[r²SCAN+U] Li₂MgVF₆ (space group R3, No. 146): average spin moment per V atom including induced moments = 3 μB